Calculated properties

| Compound | Space group | Functional | Result |
|---|---|---|---|
| Sn2GeSe6 | C2/m | CHGNet 0.3.0+D3(BJ) (machine-learned potential) | cell volume 426.7 Å³; number of atoms in the cell 18; volume per atom 23.71 Å³ |
| Th2BeB10 | Pbam | r2SCAN meta-GGA | cell volume 259.0 Å³; number of formula units Z 2 |
| CS2 | P-3m1 | r²SCAN+rVV10 | cell volume 42.68 Å³; number of formula units Z 1 |
| Sr3Ag9S8 | R3m | r2SCAN meta-GGA | cell volume (hexagonal axes, Z = 3) 1325 Å³; volume per atom 22.08 Å³ |
| HfZr4SSe9 | Cm | rev-vdW-DF2 | cell volume 745.1 Å³; number of formula units Z 2; volume per atom 24.84 Å³ |
| ordered MgZn0.25Cd0.75Ga | P-43m | r2SCAN meta-GGA | cell volume (12 atoms) 255.5 Å³ |
| Co5Al3O9F | Pm | PBE+U | cell volume (18 atoms) 214.2 Å³ |
| AlNbO4 | Cmmm | GGA-PBEsol | cell volume (12 atoms) 123.8 Å³ |
| Cr2IrSe5 | P21/m | r²SCAN+rVV10 | cell volume 638.1 Å³; number of atoms in the cell 32; volume per atom 19.94 Å³ |
| YLuNi2In4 | Amm2 | r²SCAN+rVV10 | cell volume 319.0 Å³; number of formula units Z 2 |
| K2SbF6 | P42/mnm | r2SCAN meta-GGA | cell volume (Z = 2) 355.1 Å³ |
| SnGeTe2 | Pm | GGA-PBE | cell volume 124.4 Å³; number of formula units Z 1 |
| BiAl3O6 | Pm | MACE-MPA-0 (machine-learned potential) | cell volume 123.2 Å³; number of atoms in the cell 10 |
| Ba5Ag2(TeO6)(PO4)2 | R-3m | r2SCAN meta-GGA | cell volume (hexagonal axes, 72 atoms) 1104 Å³; volume per atom 15.34 Å³ |
| spinel magnesium chromite | - | r2SCAN meta-GGA | cell volume 580.2 Å³; number of formula units Z 8 |
| Ir2InB | Cmcm | r2SCAN meta-GGA | cell volume (Z = 4) 221.2 Å³ |